DFT results

formula & space group & system & functional & result \\
\hline
Ti2O3F & Pmn21 & - & r2SCAN+U & total magnetic moment per atom 0.17 μ_B/atom \\
Ag2MgSnS4 & I-4 & Li at the Mg position (LiMg), in the growth limit that most favours this defect & r2SCAN with HSE06 band edges & defect formation energy of the 0 charge state for E_F at the valence band edge 1.10 eV; defect formation energy of the -1 charge state for E_F at the valence band edge 1.21 eV \\
YCu9Si2 & I41/amd & - & r2SCAN meta-GGA & ratio of absorption cross-section to particle volume for a small sphere suspended in water at wavelengths of 400 to 700 nm 19 μm²/μm³; ratio of absorption cross-section to particle volume for a small sphere suspended in water at wavelengths of 700 to 1350 nm 5.2 μm²/μm³ \\
Lu2Ti2O7 & C2/m & - & r2SCAN meta-GGA & elastic modulus c11 230 GPa; elastic modulus c12 118 GPa; elastic modulus c13 113 GPa; elastic modulus c22 174 GPa; elastic modulus c23 106 GPa; elastic modulus c33 195 GPa \\
Sr2MgAu4Ga3 & P-4m2 & - & r2SCAN meta-GGA & ρλ product along the least favorable axis 22.5 ×10⁻¹⁶ Ω m² \\
SrGeTeO6 & P312 & - & r2SCAN meta-GGA & largest component of the Pockels tensor 0.66 pm/V; largest product of the cubed refractive index and the Pockels coefficient 4.18 pm/V; maximum n³r/ε with ε along the applied field 0.41 pm/V \\
SrZn2P2 & P-3m1 & electrons & HSE06+SOC & S at carrier concentration 1e+18 cm⁻³ and T = 300 K -520 μV/K; S at carrier concentration 1e+19 cm⁻³ and T = 300 K -323 μV/K; S at carrier concentration 1e+20 cm⁻³ and T = 300 K -145 μV/K; S at carrier concentration 1e+21 cm⁻³ and T = 300 K -45 μV/K \\
TaMo & Pm-3m & - & r2SCAN meta-GGA & shear modulus μ 80 GPa; Young modulus 217 GPa \\
NbSbO4 & Pc & - & r2SCANh & static ε_r 22.8 \\
Sr2LuRhO6 & P21/c & - & r2SCAN meta-GGA & ρλ product along the least favorable axis 40.7 ×10⁻¹⁶ Ω m²; charge-current spin polarization P_j -100 % \\
Ba6PdPt & P-31c & - & r2SCAN meta-GGA & shear modulus μ 7.8 GPa; Young modulus 19.7 GPa; Poisson ratio (ν) 0.26; ρ 4.66 g/cm3; modulus of hydrostatic compression 13.9 GPa; A^U 0.17 \\
Y4SnTe2Se & P2/m & - & HSE06 hybrid DFT & calculated band gap 0.00 eV \\
RbCu2NiCl8 & P-3 & - & r2SCAN+U+rVV10 & magnetization 0.043 T; spin polarisation at the Fermi level -100 % \\
SrCdAsI & R-3m & ultrathin sheet, 2-layer & r2SCAN+D3(BJ) & surface ionization potential (IP) 5.75 eV \\
SnGeTe2 & P63mc & - & phonons at Γ and the response to a field (r2SCAN) & ε_s (AMSET input) 24.3; effective PO phonon energy ħω_PO 20 meV \\
La3Cu & P4/mmm & (110) surface, 12.8 Å film & HSE06 hybrid DFT & work function Φ 2.71 eV \\